Formula & Symmetry & Theory & Remark & Result \\
\hline
melt-quenched amorphous 92Nb$_{2}$O$_{5}$·8La$_{2}$O$_{3}$ & - & r2SCAN+rVV10 & a learned potential made the glass & vibrational entropy at 300 K 2.41 k_B per atom; zero-point energy 70.6 meV/atom \\
Cr$_{2}$C & Pnnm & r2SCAN & - & energy above hull 13 meV/atom; cohesive energy 4.85 eV/atom; states at Fermi level 0.30 per eV per atom; unenhanced Sommerfeld coefficient 2.10 mJ/(mol K²); density 6.06 g/cm³ \\
La6CoAg2 & P21/c & r2SCAN & - & energy above hull 42 meV/atom; cohesive energy 3.89 eV/atom; states at Fermi level 0.94 per eV per atom; unenhanced Sommerfeld coefficient 19.98 mJ/(mol K²); density 6.47 g/cm³ \\
Ba2V2O5 & P4/mmm & PBEsol+DMFT at 600 K & - & magnetic ions' share of the states at the poorer edge of the gap by DMFT, taken as 0 if there is no gap or a wide band sets it 0.00 %; electronic heat capacity coefficient by DMFT 47.7 mJ/(mol K²) \\
Pd$_{4}$GeSi & P4/mmm & PBEsol+DMFT & - & electronic heat capacity coefficient γ 4.800 mJ/(mol K²) \\
Ti3MoGa2C2 & P3m1 & r2SCAN & - & energy above hull 24 meV/atom; cohesive energy 5.79 eV/atom; states at Fermi level 0.24 per eV per atom; unenhanced Sommerfeld coefficient 4.56 mJ/(mol K²); density 6.24 g/cm³ \\
Al$_{3}$Co$_{2}$Ni & I4/mmm & PBEsol+DMFT & - & electronic heat capacity coefficient γ 14.682 mJ/(mol K²) \\
Al$_{3}$Au$_{2}$Y & P6/mmm & r2SCAN & - & energy above hull 66 meV/atom; cohesive energy 4.27 eV/atom; states at Fermi level 0.25 per eV per atom; unenhanced Sommerfeld coefficient 3.54 mJ/(mol K²); density 8.40 g/cm³; formation energy with spin-orbit coupling -0.673 eV/atom \\